Compound, Symmetry, Functional, Result
intermetallic ZrPdIn, "P-62m, hexagonal", DFT-r2SCAN, unscreened Drude ħω_p 2.35 eV; lowest of the three principal unscreened plasma energies 0.87 eV; energy of the lowest plasmon mode 12.42 eV; solar-weighted absorptance of an optically thick sample 45 %; VLT (10 nm film) 19 %; width of the hyperbolic region 0.21 eV
intermetallic Zr2Ti, "Cmcm, orthorhombic", DFT-r2SCAN, unscreened Drude ħω_p 2.56 eV; lowest of the three principal unscreened plasma energies 2.23 eV; energy of the lowest plasmon mode 9.55 eV; negative of the ratio of the real to the imaginary part of the permittivity at 633 nm 0.05; solar-weighted absorptance of an optically thick sample 37 %; VLT (10 nm film) 16 %
Pt4GaBi5, C2/m, DFT-r2SCAN, unscreened Drude ħω_p 4.51 eV; lowest of the three principal unscreened plasma energies 3.57 eV; energy of the lowest plasmon mode 11.15 eV; negative of the ratio of the real to the imaginary part of the permittivity at 633 nm 0.29; solar-weighted absorptance of an optically thick sample 37 %; VLT (10 nm film) 21 %
SrCaFeSnO6, F-43m, r2SCAN+U, unscreened Drude ħω_p 2.02 eV; solar-weighted absorptance of an optically thick sample 75 %; VLT (10 nm film) 89 %; mean interband ε″ (800–2500 nm) 7.7